r²SCAN+SOC gives half-Heusler TiIrSb a SO split-off energy of 0.51 eV, a SOC-induced valence-band spin splitting of 0.00 meV and a spin splitting of the conduction band of 0.00 meV. r²SCAN+SOC predicts that trigonal RbLi2AcSb2 in P-3m1 has a SO split-off energy of 0.62 eV, a SOC-induced valence-band spin splitting of 0.00 meV, a linear-in-k valence-band spin-splitting parameter of 0.00 eV Å, a spin splitting of the conduction band of 0.00 meV and a spin-splitting parameter α of the conduction band of 0.00 eV Å. r²SCAN+SOC predicts that Na$_{3}$Sr$_{3}$AlAs$_{4}$ in P6$_{3}$mc has a SO split-off energy of 0.25 eV, a SOC-induced valence-band spin splitting of 0.00 meV, a linear-in-k valence-band spin-splitting parameter of 0.10 eV Å and a spin splitting of the conduction band of 0.00 meV. r²SCAN+SOC gives RaCd$_{2}$P$_{2}$ in P$\bar{3}$m1 a SO split-off energy of 0.11 eV, a SOC-induced valence-band spin splitting of 0.00 meV, a linear-in-k valence-band spin-splitting parameter of 0.00 eV Å, a spin splitting of the conduction band of 0.00 meV and a spin-splitting parameter α of the conduction band of 0.00 eV Å. r²SCAN+SOC predicts that C16H14N4NiO6S4 in P-1 has a SO split-off energy of 0.17 eV, a SOC-induced valence-band spin splitting of 0.00 meV, a linear-in-k valence-band spin-splitting parameter of 0.00 eV Å, a spin splitting of the conduction band of 0.00 meV and a spin-splitting parameter α of the conduction band of 0.00 eV Å. r²SCAN+SOC gives Fr3IrH6 in Fm-3m a SO split-off energy of 0.53 eV, a SOC-induced valence-band spin splitting of 0.00 meV, a linear-in-k valence-band spin-splitting parameter of 0.00 eV Å, a spin splitting of the conduction band of 0.00 meV and a spin-splitting parameter α of the conduction band of 0.00 eV Å. r²SCAN+SOC predicts that Ba$_{3}$SrO$_{4}$ in Cmmm has a SO split-off energy of 0.27 eV, a SOC-induced valence-band spin splitting of 0.00 meV, a linear-in-k valence-band spin-splitting parameter of 0.00 eV Å, a spin splitting of the conduction band of 0.00 meV and a spin-splitting parameter α of the conduction band of 0.00 eV Å. r²SCAN+SOC predicts that half-Heusler yttrium platinum antimonide has a SO split-off energy of 0.72 eV, a SOC-induced valence-band spin splitting of 2 meV and a spin splitting of the conduction band of 0.00 meV. r²SCAN+SOC gives HgZnTe$_{2}$ in I$\bar{4}$2d a SO split-off energy of 0.81 eV, a SOC-induced valence-band spin splitting of 1 meV, a linear-in-k valence-band spin-splitting parameter of 0.16 eV Å, a spin splitting of the conduction band of 0.00 meV and a spin-splitting parameter α of the conduction band of 0.12 eV Å. r²SCAN+SOC gives CsPaBr$_{6}$ in R$\bar{3}$m a SO split-off energy of 0.26 eV, a SOC-induced valence-band spin splitting of 0.00 meV, a linear-in-k valence-band spin-splitting parameter of 0.00 eV Å, a spin splitting of the conduction band of 0.00 meV and a spin-splitting parameter α of the conduction band of 0.00 eV Å.